When NaBa3SbO6 (space group R-3c, No. 167) is calculated with LAK, the calculated largest gap near EF is 3.818 eV and the calculated gap between the highest occupied and lowest unoccupied levels is 3.818 eV.
When quaternary Heusler MnCoNiSn ((001) biaxial strain, ε = -1%) is calculated with GGA-PBEsol, the density of states within about 0.2 eV of the Fermi energy is 0.836 states/eV per atom, the Fermi velocity averaged over the Fermi surface is 3.328 10⁵ m/s, the spin polarisation near the Fermi level is -42.96 %, the maximum local spin moment is 3.389 Bohr magnetons, the E_strained − E_unstrained is -0.859 meV/atom and the average in-plane stress (tensile positive) is 0.712 GPa.
When the C_{N} defect in Mg2TaN3 (space group C2/m, No. 12) (4i site at (0.23, 0, 0.74), under the growth conditions most favorable for the defect) is calculated with r2SCAN with HSE06 band edges (remark: further charges may be stable), the formation energy for EF in the middle of the band gap is 1.54 eV.
We ran GGA-PBEsol on FePd3Pt5 (space group Imm2, No. 44) (ferromagnetic) and found that its net magnetization is 0.6 μ_B/atom.
We ran DFT-LDA on Ba3AsClBr2 (space group P4/mmm) (on the lattice of Sr3AsClBr2) and found that its elastic stiffness constant C33 is 164.4 GPa, its elastic stiffness constant C44 is 3.55 GPa and its Poisson's ratio νH in the Hill approximation is 0.366.
When V2Te2O9 (space group P21/c, No. 14) is calculated with r2SCAN shifted to the HSE06 gap, the refractive index at 589 nm at 29° to the c axis is 2.25, the b-axis refractive index at 589 nm is 2.37 and the refractive index at 589 nm for light polarized at 33° to a is 2.42.
We ran HSE on Li2PbUBr8 (space group P-1) and found that its max abs(m) in U atomic spheres is 1.93 Bohr magnetons.
We ran PBE0 on Fe3Al2Si4 (space group Cmcm, No. 63) and found that its calculated E_gap is 0.0 eV.
When SrCoRhSi2 (space group I-4m2, No. 119) is calculated with r²SCAN, the calculated E_gap is 0.0 eV.
When CaAg2CuF6 (space group P21/c) is calculated with r²SCAN, the net magnetization is 0.1 μ_B/atom.
When hexagonal WN(10-10) on top of tetragonal AlInAs2(112) [zincblende (110)] is calculated with r2SCAN+rVV10 (remark: this method failed a lab check: work of separation), the interface separation energy is 0.68 J/m^2.
Measurements on MgTiO3 (geikielite, R-3) find a band gap of 3.7 eV. When MgTiO3 (space group Cmcm) is calculated with HSE, the calculated E_gap is 3.5 eV.